SrCaCuTe3 (Cmcm, no. 63)
functional: HSE06
calculated band gap: 0.0 eV

LaSeO3F (P-1, no. 2), -4.5% [001] uniaxial strain, lateral dimensions fixed
functional: GW (G0W0 from r2SCAN)
calculated band gap: 6.9 eV

Cs2Li4SbAs (Pmm2, no. 25)
functional: HSE06
calculated band gap: 1.3 eV

Rb2Ca2Be3F12 (P213)
functional: HSE06
calculated band gap: 9.2 eV

InP (Cmc21)
functional: r2SCAN-L
calculated band gap: 0.9 eV
experimental value: InP (phase not stated): band gap = 1.37 eV (4 K, direct)

La2SnZrO7 (Fd-3m), random alloy
functional: HSE06
calculated band gap: 5.4 eV

KAl3(SO4)2(OH)6 (R-3m, no. 166)
functional: HSE06
calculated band gap: 7.7 eV

Ba2Bi2O5 (P21/c, no. 14)
functional: PBEsol0
calculated band gap: 3.6 eV

Y2ZrN3 (P-3m1)
functional: HSE06
calculated band gap: 0.0 eV

Au2Pb5 (R-3m, no. 166), external pressure of 0.5 GPa
functional: HSE06
calculated band gap: 0.0 eV

Sr4InGe3 (Pmm2, no. 25)
functional: r²SCAN
calculated band gap: 0.0 eV

La2CoPt (Amm2, no. 38)
functional: r²SCAN
calculated band gap: 0.0 eV

H5NCl2 (Imm2), at 4 GPa
functional: HSE06+D3
calculated band gap: 7.4 eV

Tl2CdZnF6 (P4/mmm, no. 123), (001) in-plane biaxial strain of +2.4%, no out-of-plane cell relaxation
functional: HSE06
calculated band gap: 5.1 eV

CoPdCl4 (C2/c)
functional: HSE06
calculated band gap: 2.8 eV

Na4Li8Sn3Sb (R3m, no. 160)
functional: r²SCAN
calculated band gap: 0.0 eV